Calculated properties

Crystal & Functional & Remark & Result \\
\hline
Ge30Se36Te34 glass & r2SCAN+rVV10 & a learned potential made the glass & harmonic c_V at 500 K 0.262 kJ/(kg K); harmonic c_V at 600 K 0.263 kJ/(kg K) \\
amorphous Ge20In8Se72 & r2SCAN+rVV10 & a learned potential made the glass & harmonic c_V at 500 K 0.303 kJ/(kg K); harmonic c_V at 600 K 0.305 kJ/(kg K) \\
Si15Ge12Te38Se35 glass & r2SCAN+rVV10 & a learned potential made the glass & harmonic c_V at 100 K 0.191 kJ/(kg K); harmonic c_V at 150 K 0.224 kJ/(kg K); harmonic c_V at 200 K 0.243 kJ/(kg K); harmonic c_V at 250 K 0.254 kJ/(kg K); harmonic c_V at room temperature 0.261 kJ/(kg K); harmonic c_V at 400 K 0.269 kJ/(kg K) \\
amorphous Al38Zr35Si27 oxide & r2SCAN+rVV10 & a learned potential made the glass & harmonic c_V at 500 K 0.747 kJ/(kg K); harmonic c_V at 600 K 0.784 kJ/(kg K) \\
Ge30Se50Te20 glass & r2SCAN+rVV10 & a learned potential made the glass & harmonic c_V at 100 K 0.201 kJ/(kg K); harmonic c_V at 150 K 0.239 kJ/(kg K); harmonic c_V at 200 K 0.257 kJ/(kg K); harmonic c_V at 250 K 0.267 kJ/(kg K); harmonic c_V at room temperature 0.273 kJ/(kg K); harmonic c_V at 400 K 0.279 kJ/(kg K) \\
58ZnO–30SiO2–12WO3 glass (mol%) & r2SCAN+rVV10 & a learned potential made the glass & harmonic c_V at 100 K 0.221 kJ/(kg K); harmonic c_V at 150 K 0.314 kJ/(kg K); harmonic c_V at 200 K 0.385 kJ/(kg K); harmonic c_V at 250 K 0.440 kJ/(kg K); harmonic c_V at room temperature 0.484 kJ/(kg K); harmonic c_V at 400 K 0.545 kJ/(kg K) \\
amorphous Ge33S31Te29Se7 & r2SCAN+rVV10 & a learned potential made the glass & harmonic c_V at 500 K 0.317 kJ/(kg K); harmonic c_V at 600 K 0.320 kJ/(kg K) \\
amorphous Fe65B22P13 & r2SCAN & a learned potential made the glass & harmonic c_V at 500 K 0.544 kJ/(kg K); harmonic c_V at 600 K 0.555 kJ/(kg K) \\
amorphous Al74Si18B8 oxynitride with 34% N & r2SCAN+rVV10 & a learned potential made the glass & harmonic c_V at 500 K 1.02 kJ/(kg K); harmonic c_V at 600 K 1.08 kJ/(kg K) \\
65SiO2–15.9Y2O3–11.5La2O3–7.6ZrO2 glass (mol%) & r2SCAN+rVV10 & a learned potential made the glass & harmonic c_V at 500 K 0.613 kJ/(kg K); harmonic c_V at 600 K 0.642 kJ/(kg K) \\
41.4HfO2–40.2TiO2–18.3Sc2O3 glass (mol%) & r2SCAN+rVV10 & a learned potential made the glass & harmonic c_V at 100 K 0.163 kJ/(kg K); harmonic c_V at 150 K 0.259 kJ/(kg K); harmonic c_V at 200 K 0.335 kJ/(kg K); harmonic c_V at 250 K 0.392 kJ/(kg K); harmonic c_V at room temperature 0.434 kJ/(kg K); harmonic c_V at 400 K 0.487 kJ/(kg K) \\
68SiO2–32MgO glass (mol%) & r2SCAN+rVV10 & a learned potential made the glass & harmonic c_V at 100 K 0.276 kJ/(kg K); harmonic c_V at 150 K 0.441 kJ/(kg K); harmonic c_V at 200 K 0.577 kJ/(kg K); harmonic c_V at 250 K 0.688 kJ/(kg K); harmonic c_V at room temperature 0.779 kJ/(kg K); harmonic c_V at 400 K 0.913 kJ/(kg K) \\
Si92H8 glass (2.207 g/cc) & r2SCAN+rVV10 & a learned potential made the glass & harmonic c_V at 100 K 0.302 kJ/(kg K); harmonic c_V at 150 K 0.473 kJ/(kg K); harmonic c_V at 200 K 0.600 kJ/(kg K); harmonic c_V at 250 K 0.689 kJ/(kg K); harmonic c_V at room temperature 0.749 kJ/(kg K); harmonic c_V at 400 K 0.821 kJ/(kg K) \\
32.3Ga2O3–25.2In2O3–42.5ZnO glass (mol%) & r2SCAN+rVV10 & a learned potential made the glass & harmonic c_V at 500 K 0.507 kJ/(kg K); harmonic c_V at 600 K 0.522 kJ/(kg K) \\
Ge31Sb16Se53 glass & r2SCAN+rVV10 & a learned potential made the glass & harmonic c_V at 100 K 0.215 kJ/(kg K); harmonic c_V at 150 K 0.253 kJ/(kg K); harmonic c_V at 200 K 0.270 kJ/(kg K); harmonic c_V at 250 K 0.279 kJ/(kg K); harmonic c_V at room temperature 0.284 kJ/(kg K); harmonic c_V at 400 K 0.290 kJ/(kg K) \\
68B2O3–17Y2O3–15P2O5 glass (mol%) & r2SCAN+rVV10 & a learned potential made the glass & harmonic c_V at 100 K 0.273 kJ/(kg K); harmonic c_V at 150 K 0.403 kJ/(kg K); harmonic c_V at 200 K 0.514 kJ/(kg K); harmonic c_V at 250 K 0.610 kJ/(kg K); harmonic c_V at room temperature 0.693 kJ/(kg K); harmonic c_V at 400 K 0.825 kJ/(kg K) \\
81.6HfO2–11.7La2O3–6.7TiO2 glass (mol%) & r2SCAN+rVV10 & a learned potential made the glass & harmonic c_V at 100 K 0.127 kJ/(kg K); harmonic c_V at 150 K 0.186 kJ/(kg K); harmonic c_V at 200 K 0.231 kJ/(kg K); harmonic c_V at 250 K 0.265 kJ/(kg K); harmonic c_V at room temperature 0.289 kJ/(kg K); harmonic c_V at 400 K 0.320 kJ/(kg K) \\
Si48B27N25 glass (2.576 g/cc) & r2SCAN+rVV10 & a learned potential made the glass & harmonic c_V at 100 K 0.239 kJ/(kg K); harmonic c_V at 150 K 0.413 kJ/(kg K); harmonic c_V at 200 K 0.562 kJ/(kg K); harmonic c_V at 250 K 0.684 kJ/(kg K); harmonic c_V at room temperature 0.782 kJ/(kg K); harmonic c_V at 400 K 0.923 kJ/(kg K) \\
non-crystalline Ni50W24Ta14B12 & r2SCAN & a learned potential made the glass & harmonic c_V at 500 K 0.239 kJ/(kg K); harmonic c_V at 600 K 0.242 kJ/(kg K) \\
Sb17Ge5Se78 glass & r2SCAN+rVV10 & a learned potential made the glass & harmonic c_V at 100 K 0.214 kJ/(kg K); harmonic c_V at 150 K 0.248 kJ/(kg K); harmonic c_V at 200 K 0.265 kJ/(kg K); harmonic c_V at 250 K 0.273 kJ/(kg K); harmonic c_V at room temperature 0.278 kJ/(kg K); harmonic c_V at 400 K 0.283 kJ/(kg K) \\
Ge7Se93 glass & r2SCAN+rVV10 & a learned potential made the glass & harmonic c_V at 100 K 0.227 kJ/(kg K); harmonic c_V at 150 K 0.267 kJ/(kg K); harmonic c_V at 200 K 0.286 kJ/(kg K); harmonic c_V at 250 K 0.296 kJ/(kg K); harmonic c_V at room temperature 0.302 kJ/(kg K); harmonic c_V at 400 K 0.309 kJ/(kg K) \\
67.5ZrO2–19.9Al2O3–12.6Y2O3 glass (mol%) & r2SCAN+rVV10 & a learned potential made the glass & harmonic c_V at 500 K 0.608 kJ/(kg K); harmonic c_V at 600 K 0.631 kJ/(kg K) \\
57SnO2–26.6In2O3–16.5ZnO glass (mol%) & r2SCAN+rVV10 & a learned potential made the glass & harmonic c_V at 500 K 0.438 kJ/(kg K); harmonic c_V at 600 K 0.451 kJ/(kg K) \\
non-crystalline W57Si31Nb12 & r2SCAN & a learned potential made the glass & harmonic c_V at 100 K 0.113 kJ/(kg K); harmonic c_V at 150 K 0.145 kJ/(kg K); harmonic c_V at 200 K 0.164 kJ/(kg K); harmonic c_V at 250 K 0.175 kJ/(kg K); harmonic c_V at room temperature 0.181 kJ/(kg K); harmonic c_V at 400 K 0.189 kJ/(kg K) \\
Ge11Ga8Se81 glass & r2SCAN+rVV10 & a learned potential made the glass & harmonic c_V at 100 K 0.224 kJ/(kg K); harmonic c_V at 150 K 0.266 kJ/(kg K); harmonic c_V at 200 K 0.287 kJ/(kg K); harmonic c_V at 250 K 0.299 kJ/(kg K); harmonic c_V at room temperature 0.305 kJ/(kg K); harmonic c_V at 400 K 0.312 kJ/(kg K) \\
39.7Ta2O5–29BaO–13La2O3–18.3GeO2 glass (mol%) & r2SCAN+rVV10 & a learned potential made the glass & harmonic c_V at 100 K 0.148 kJ/(kg K); harmonic c_V at 150 K 0.207 kJ/(kg K); harmonic c_V at 200 K 0.251 kJ/(kg K); harmonic c_V at 250 K 0.284 kJ/(kg K); harmonic c_V at room temperature 0.308 kJ/(kg K); harmonic c_V at 400 K 0.341 kJ/(kg K) \\
As6Se87Te7 glass & r2SCAN+rVV10 & a learned potential made the glass & harmonic c_V at 100 K 0.224 kJ/(kg K); harmonic c_V at 150 K 0.259 kJ/(kg K); harmonic c_V at 200 K 0.276 kJ/(kg K); harmonic c_V at 250 K 0.285 kJ/(kg K); harmonic c_V at room temperature 0.291 kJ/(kg K); harmonic c_V at 400 K 0.296 kJ/(kg K) \\
55SnO2–45ZnO glass (mol%) & r2SCAN+rVV10 & a learned potential made the glass & harmonic c_V at 500 K 0.480 kJ/(kg K); harmonic c_V at 600 K 0.494 kJ/(kg K) \\
46.2ZnO–18.3In2O3–35.5ZrO2 glass (mol%) & r2SCAN+rVV10 & a learned potential made the glass & harmonic c_V at 100 K 0.195 kJ/(kg K); harmonic c_V at 150 K 0.284 kJ/(kg K); harmonic c_V at 200 K 0.352 kJ/(kg K); harmonic c_V at 250 K 0.400 kJ/(kg K); harmonic c_V at room temperature 0.434 kJ/(kg K); harmonic c_V at 400 K 0.476 kJ/(kg K) \\
66.7SiO2–26.7B2O3–6.7P2O5 glass (mol%) & r2SCAN+rVV10 & a learned potential made the glass & harmonic c_V at 100 K 0.289 kJ/(kg K); harmonic c_V at 150 K 0.437 kJ/(kg K); harmonic c_V at 200 K 0.567 kJ/(kg K); harmonic c_V at 250 K 0.680 kJ/(kg K); harmonic c_V at room temperature 0.777 kJ/(kg K); harmonic c_V at 400 K 0.932 kJ/(kg K) \\
Sb50Ga13Ge7S30 glass & r2SCAN+rVV10 & a learned potential made the glass; the alloy has partly unmixed & harmonic c_V at 100 K 0.199 kJ/(kg K); harmonic c_V at 150 K 0.238 kJ/(kg K); harmonic c_V at 200 K 0.259 kJ/(kg K); harmonic c_V at 250 K 0.270 kJ/(kg K); harmonic c_V at room temperature 0.277 kJ/(kg K); harmonic c_V at 400 K 0.284 kJ/(kg K) \\
amorphous Hf54Al46 oxynitride with 50% N & r2SCAN+rVV10 & a learned potential made the glass & harmonic c_V at 500 K 0.401 kJ/(kg K); harmonic c_V at 600 K 0.418 kJ/(kg K) \\